| Compound | Space group | Case | Theory | Remark | Energy to exchange two nearby atoms [eV] |
|---|---|---|---|---|---|
| NbIrSn | F-43m | Nb and Sn on each other's sites, charge: 0 | DFT-r2SCAN | - | 2.62 |
| zinc-blende InP | F-43m | In and P on each other's sites, charge: 0 | r2SCAN+rVV10 | - | 3.35 |
| TiSnO$_4$ | Cm | tin–titanium anti-site defect pair, charge: 0 | DFT-r2SCAN | - | -0.13 |
| TiNb$_3$S$_6$ | P6$_3$22 | niobium–titanium anti-site defect pair, charge: 0 | DFT-r2SCAN | - | 0.94 |
| BiSb7Te12 | C2/m | Bi and Sb on each other's sites, charge: 0 | r2SCAN+rVV10 | - | 0.00 |
| Pt5Al3 | Pbam | Al and Pt on each other's sites, charge: 0 | DFT-r2SCAN | - | 1.06 |
| Al2Te5 | C2/m | Al and Te on each other's sites, charge: 0 | r2SCAN+rVV10 | - | 2.11 |
| Y$_2$PtSi$_3$ | P6/mmm | platinum–silicon anti-site defect pair, charge: 0 | DFT-r2SCAN | - | 0.80 |
| Hf$_4$FeIr$_3$ | I4/mmm | iron–iridium anti-site defect pair, charge: 0 | DFT-r2SCAN | - | 0.01 |
| orthorhombic Cu$_3$Ge | - | copper–germanium anti-site defect pair, charge: 0 | DFT-r2SCAN | - | 0.76 |
| monoclinic TaS$_3$ | P2$_1$/m | sulfur–tantalum anti-site defect pair, charge: 0 | r2SCAN+rVV10 | ends as another defect, in which an exchanged atom lies far from the site that it was given | 3.34 |
| Li3SmSb2 | P-3m1 | Li and Sm on each other's sites, charge: 0 | DFT-r2SCAN | - | 1.83 |
| TbSnGe | Cmcm | Ge and Sn on each other's sites, charge: 0 | DFT-r2SCAN | - | 0.34 |
| PrNi$_4$B | P6/mmm | boron–nickel anti-site defect pair, charge: 0 | DFT-r2SCAN | - | 1.51 |
| Fe3N | C2221 | Fe and N on each other's sites, charge: 0 | DFT-r2SCAN | ends as another defect, in which an exchanged atom lies far from the site that it was given | 3.80 |
| MgAl$_2$SiN$_4$ | I-42m | aluminum–magnesium anti-site defect pair, charge: 0 | DFT-r2SCAN | - | 0.57 |
| orthorhombic La$_2$Ti$_2$O$_7$ | Cmc2$_1$ | lanthanum–titanium anti-site defect pair, charge: 0 | DFT-r2SCAN | - | 3.45 |